PET-OMAD-S (machine-learned potential) gives trigonal cadmium mercury zinc selenide CdHgZn₂Se₄ [P3m1] a volume of the unit cell of 202.6 Å³ and a number of formula units Z of 1. PBE predicts that rhombohedral antimony has a volume of the unit cell (hexagonal axes, 6 atoms) of 194.6 Å³ and a volume per atom of 32.44 Å³. PET-OMat-S (machine-learned potential) gives tetragonal yttrium copper oxide Y₂CuO₄ [I4/mmm] a volume of the unit cell (Z = 2) of 175.8 Å³. PBE+D4 gives wurtzite CdSe [P63mc] a volume of the unit cell (4 atoms) of 116.2 Å³. PBEsol+D3(BJ) predicts that rhombohedral Mg₂PBr [R3m] has a volume of the unit cell (hexagonal axes, Z = 3) of 308.7 Å³. r2SCAN predicts that rhombohedral intermetallic Ca₄Pd₂Au [R-3m] has a volume of the unit cell (hexagonal axes, 21 atoms) of 531.2 Å³. PBE+D3(BJ) gives In6P4SbAs [C2] a volume of the unit cell (Z = 2) of 664.8 Å³. MS0 predicts that MgInH5 [Immm] has a volume of the unit cell (14 atoms) of 167.7 Å³.